Calculated properties

formula; symmetry; system; functional; remark; E_vac − E_VBM [eV]
AsSeCl; P63mc; sheet, 2 layers; r²SCAN+D3(BJ); doubtful; 7.02
orthorhombic yttrium molybdate (0 1 1); Pbcn, no. 60; 2 O (out of 3 O) termination above Mo (out of MoO), O (out of MoO), O, O, O, O, O (out of 3 O), O, Y2Mo2, 6 O, Y2Mo2, O, 3 O, O, O, O, O, MoO, MoO, O, O, O, O, 3 O and O, from the bulk band edges; r2SCAN meta-GGA; -; 8.52
SrLa2RhO6 (0 1 0); P2_1/c, no. 14; O termination above O and LaO, from the bulk band edges; r2SCAN meta-GGA; -; 4.18
orthorhombic aluminum molybdate (1 0 0); -; O termination above O and MoO, from the bulk band edges; HSE06 hybrid DFT; -; 9.56
InCl3; Cmcm; (110) surface; r2SCAN meta-GGA; -; 8.31
sulvanite-type copper vanadium telluride (1 0 0); P-43m, no. 215; -; r²SCAN+rVV10; -; 4.40
InGa2As2Sb (1 0 0); Imm2, no. 44; 6.3 Å film; DFT (PBEsol); -; 4.79
YAg(CO3)2 (1 1 -1); C2/c, no. 15; YCO2 termination above O, from the bulk band edges; HSE06 hybrid DFT; -; 7.18
Ba4MgSi2N6 (0 1 1); Fddd, no. 70; Ba termination above Ba and N, from the bulk band edges; HSE06 hybrid DFT; -; 2.20
BeZnTe2 (0 1 0); Pmc2_1, no. 26; 14.3 Å film; DFT (PBEsol); -; 5.08
BiOSe; I4/mmm; (101) surface, ending in Bi over O, from the bulk band edges; HSE06 hybrid DFT; -; 4.37
ZnRhF6; R-3; (10-11) surface, ending in half a plane of Zn over F, from the bulk band edges; r2SCAN meta-GGA; -; 8.14